Computed values

| Crystal | Space group | Case | Theory | Result |
|---|---|---|---|---|
| HgTe₆ | C2 | - | r2SCAN's bands fitted to HSE06's (with spin-orbit coupling) | HSE06 band gap of the underlying bands, including spin–orbit coupling 0.83 eV |
| PSb₂Y₃ | P-3m1 | (0001) in-plane biaxial strain of -0.75% | r²SCAN | volume 27.1 Å³ per atom |
| F₆MgNaTl | P4₂nm | - | r2SCAN + spin-orbit coupling | r2SCAN band gap with spin-orbit coupling 4.12 eV |
| CuNiRhTi | Pmmm | lattice parameters set to HfRhNiCu values | r²SCAN | lowest optical phonon frequency at Γ (imaginary shown as negative) 123.5 cm⁻¹ |
| As₆Co₂Fe₃Li₅Ru | Pmm2 | double counting: fixed, bands: pbesol, kelvin: 600 | PBEsol+DMFT at 600 K with a fixed double counting, paramagnetic | band gap of the paramagnetic state from DMFT 0.0 eV; DFT+DMFT mass enhancement factor 2.13; γ_DMFT per f.u. 52.8 mJ/(mol K²); largest long-lived local moment along one axis in paramagnetic DMFT 1.14 μB; largest instantaneous local magnetic moment along one axis from DMFT 2.12 μB |
| trirutile MgO₆Sb₂ | - | - | r²SCAN | bulk modulus B 187 GPa |
| C₁₄H₂₃NOSi | P-1 | - | r2SCAN+rVV10 | elastic stiffness C45 1.7 GPa; elastic stiffness C46 0.1 GPa; elastic stiffness C56 1.4 GPa |
| Ca₃Mg₂ | Fdd2 | - | r²SCAN | heat of formation 0.03 eV/atom |